Computed values

| crystal | space group | case | theory | remark | result |
|---|---|---|---|---|---|
| CaB₆ | Pm-3m | n-type conduction | r2SCAN + SOC | The undoped crystal's own electrons and holes change the coefficient by 10 μV/K or more up to 10²⁰ per cm³ at 300 K, up to 10²⁰ at 600 K and up to 10²⁰ at 900 K, and the second set's often at heavier doping and lower temperature too. Those values, of which some even have their sign reversed, hang on the overlap, and on giving electrons and holes the same relaxation time. r2SCAN can close a real gap. HSE06 gives these bands a gap of 0.37 eV | maximum power factor divided by relaxation time at 300 K 5.5 ×10¹⁰ W/(m K² s); maximum power factor divided by relaxation time at 600 K 16 ×10¹⁰ W/(m K² s); maximum power factor divided by relaxation time at 900 K 30 ×10¹⁰ W/(m K² s) |
| ZnTe | F-43m | Zn on the Te site (Zn_{Te}), growth conditions most conducive to defect formation | r2SCAN+rVV10 with HSE06 band edges | - | defect formation enthalpy with the Fermi energy at midgap 2.89 eV |
| C2H5IN6PbS | P21/c | - | r2SCAN + SOC | - | valence-band spin splitting 0.00 meV; valence-band spin-splitting coefficient α 0.00 eV Å; conduction-band spin splitting Δc 0.00 meV; linear spin-splitting coefficient of the conduction band 0.00 eV Å |
| C2H10As2N2O4 | C2/c | - | r2SCAN+rVV10 | - | highest lattice vibrational frequency 3126 cm^-1; maximum longitudinal phonon frequency at the Gamma point 3126 cm^-1; phonon band center 1119 cm^-1; Debye temperature from the mean phonon frequency 2146 K; largest phonon DOS gap 906 cm^-1; energy of zero-point lattice vibrations 208.0 meV/atom |
| Dy₂O₆S | C2/c | - | r²SCAN | - | maximum polar LO phonon wavenumber 1240 cm^-1 |
| TiSc₅ | Cmmm | - | r²SCAN | - | real permittivity ε′ at 633 nm 2.1; optical dielectric constant (imaginary part, 633 nm) 13 |
| double perovskite Sc₂MnNiO₆ | - | - | r2SCAN+U | - | maximum local magnetic moment 2.65 Bohr magnetons; μ_0M_s 0.59 T; energy advantage of parallel spin alignment over the best alternative arrangement 1 meV per magnetic atom |
| Na2CeYS4 | P2/m | - | r²SCAN | - | distance to the convex hull 7 meV/atom; E_coh per atom 4.87 eV atom⁻¹; density 3.52 g/cm^3 |